Simulation summary

SOGGA predicts that monoclinic Hf<sub>3</sub>Nb<sub>4</sub>N<sub>7</sub> (C2/m, no. 12) has a volume of the unit cell (28 atoms) of 303.4 Å³.

DFT (PBEsol) predicts that monoclinic CsCrBr<sub>3</sub> (C2/m, no. 12) has a volume of the unit cell (Z = 4) of 611.2 Å³ and a volume per atom of 30.56 Å³.

PET-OMat-S (machine-learned potential) gives monoclinic WO<sub>3</sub> (P2<sub>1</sub>/c, no. 14) a volume of the unit cell of 229.6 Å³, a number of atoms in the cell of 16 and a volume per atom of 14.35 Å³.

r2SCAN meta-GGA gives orthorhombic Zr<sub>4</sub>GaC<sub>2</sub> (Cmcm, no. 63) a volume of the unit cell of 461.7 Å³ and a number of formula units Z of 4.

BEEF-vdW predicts that layered perovskite Sr2RuO4 (I4/mmm) has a volume of the unit cell (Z = 2) of 198.1 Å³ and a volume per atom of 14.15 Å³.

r²SCAN+rVV10 gives RbYCdS3 (Cmcm) a volume of the unit cell of 640.3 Å³ and a number of atoms in the cell of 24.

MACE-MPA-0+D3(BJ) (machine-learned potential) gives In3Al2PSb4 (C2) a volume of the unit cell of 598.6 Å³, a number of formula units Z of 2 and a volume per atom of 29.93 Å³.

HSEsol gives hexagonal Hf<sub>5</sub>Sn<sub>3</sub> (P6<sub>3</sub>/mcm, no. 193) a volume of the unit cell of 341.0 Å³ and a number of atoms in the cell of 16.

DFT-LDA predicts that tetragonal TiCuAl<sub>2</sub> (I-4m2, no. 119) has a volume of the unit cell of 113.3 Å³ and a number of formula units Z of 2.

HSE06 hybrid DFT gives trigonal NaSrInF<sub>6</sub> (P312, no. 149) a volume of the unit cell of 145.4 Å³ and a number of atoms in the cell of 9.

DFT (PBE) gives rhombohedral Fe<sub>3</sub>Co (R-3m, no. 166) a volume of the unit cell (hexagonal axes) of 129.4 Å³ and a number of formula units Z of 3.

r2SCAN meta-GGA gives RhCu2Sn4 (R-3m) a volume of the unit cell (hexagonal axes, Z = 3) of 421.1 Å³.

HISS predicts that Cu3Ir4Sn2 (P-3m1) has a volume of the unit cell of 129.9 Å³, a number of atoms in the cell of 9 and a volume per atom of 14.44 Å³.

PET-OMAD-S (machine-learned potential) gives orthorhombic Cu<sub>2</sub>Sc<sub>4</sub>AsPSe<sub>4</sub> (C222, no. 21) a volume of the unit cell of 585.8 Å³, a number of formula units Z of 2 and a volume per atom of 24.41 Å³.

r2SCAN meta-GGA predicts that orthorhombic CaB<sub>2</sub>C<sub>6</sub> (Cmmm, no. 65) has a volume of the unit cell (18 atoms) of 207.0 Å³ and a volume per atom of 11.50 Å³.

PET-OMat-S (machine-learned potential) gives rhombohedral Ge<sub>3</sub>SiO<sub>8</sub> (R-3, no. 148) a volume of the unit cell (hexagonal axes) of 310.7 Å³ and a number of formula units Z of 3.

r²SCAN+U predicts that rhombohedral Na<sub>2</sub>CdNiCl<sub>6</sub> (R3, no. 146) has a volume of the unit cell (hexagonal axes, 30 atoms) of 676.8 Å³ and a volume per atom of 22.56 Å³.

DFT-LDA predicts that hexagonal In<sub>2</sub>NP (P-6m2, no. 187) has a volume of the unit cell (4 atoms) of 92.87 Å³.

r2SCAN meta-GGA predicts that monoclinic Cs<sub>3</sub>LaF<sub>7</sub> (Cm, no. 8) has a volume of the unit cell (Z = 2) of 550.2 Å³.

DFT (PBE) gives rhombohedral TiVO<sub>3</sub> (R3c, no. 161) a volume of the unit cell (hexagonal axes) of 309.7 Å³ and a number of formula units Z of 6.

DFT (PBE) predicts that SmPdSb (P63mc) has a volume of the unit cell of 141.4 Å³ and a number of formula units Z of 2.

r²SCAN+D3(BJ) gives brucite MgH<sub>2</sub>O<sub>2</sub> (P-3m1, no. 164) a volume of the unit cell of 38.51 Å³ and a number of atoms in the cell of 5.

DFT (PBEsol) predicts that orthorhombic RuIr (Pmma, no. 51) has a volume of the unit cell of 54.71 Å³ and a number of atoms in the cell of 4.

r²SCAN+rVV10 gives tetragonal Mg<sub>2</sub>AgAlTe<sub>4</sub> (I-42m, no. 121) a volume of the unit cell of 509.2 Å³ and a number of formula units Z of 2.